Q: What does DFT (r2SCAN) give for Bi2ZnSnO6 in P21/c?
A: The electron effective mass m_e* along the b direction is 0.80 mₑ, the m_e* at 7° from a is 0.83 mₑ and the effective electron mass at 7° to the ab-plane normal is 1.1 mₑ.

Q: What does DFT (PBEsol) give for Ge1 Nb1 Ta1 in Fmmm (+2% axial strain in the [001] direction)?
A: The V/N is 16.7 Å³ per atom.